First-principles data

rhombohedral TiNb3Fe8 (space group R3m)
functional: r²SCAN
energy above hull: 10 meV/atom
cohesive energy: 5.17 eV/atom
states at Fermi level: 0.88 per eV per atom
unenhanced Sommerfeld coefficient: 24.8 mJ/(mol K²)
density: 7.90 g/cm³

cubic ScCuAgIn (space group F-43m)
functional: r²SCAN
energy above hull: 36 meV/atom
cohesive energy: 3.61 eV/atom
states at Fermi level: 0.37 per eV per atom
unenhanced Sommerfeld coefficient: 3.48 mJ/(mol K²)
density: 7.77 g/cm³

tetragonal BaNi2Ge2 (space group I4/mmm)
functional: r²SCAN
energy above hull: 32 meV/atom
cohesive energy: 4.31 eV/atom
states at Fermi level: 0.52 per eV per atom
unenhanced Sommerfeld coefficient: 6.15 mJ/(mol K²)
density: 6.54 g/cm³

orthorhombic La11Ni4Al9 (space group Cmmm)
functional: r²SCAN
energy above hull: 53 meV/atom
cohesive energy: 4.34 eV/atom
states at Fermi level: 0.59 per eV per atom
unenhanced Sommerfeld coefficient: 33.6 mJ/(mol K²)
density: 5.59 g/cm³

trigonal TaSeS (space group P-3m1)
functional: r2SCAN+rVV10
energy above hull: 6 meV/atom
states at Fermi level: 0.45 per eV per atom
unenhanced Sommerfeld coefficient: 3.21 mJ/(mol K²)
density: 7.73 g/cm³
formation energy with spin-orbit coupling: -1.069 eV/atom

CaMgSn5 (space group Cmmm)
functional: r²SCAN
energy above hull: 160 meV/atom
cohesive energy: 3.00 eV/atom
states at Fermi level: 0.45 per eV per atom
unenhanced Sommerfeld coefficient: 7.42 mJ/(mol K²)
density: 5.60 g/cm³
formation energy with spin-orbit coupling: -0.129 eV/atom

CrFe2Pd9 (space group P4/mmm)
functional: r²SCAN
energy above hull: 16 meV/atom
cohesive energy: 4.29 eV/atom
states at Fermi level: 0.78 per eV per atom
unenhanced Sommerfeld coefficient: 22.2 mJ/(mol K²)
density: 10.68 g/cm³

trigonal BiPtGaO6 (space group P-31c)
functional: r²SCAN
energy above hull: 87 meV/atom
cohesive energy: 4.21 eV/atom
states at Fermi level: 0.14 per eV per atom
unenhanced Sommerfeld coefficient: 2.88 mJ/(mol K²)
density: 9.14 g/cm³
formation energy with spin-orbit coupling: -1.079 eV/atom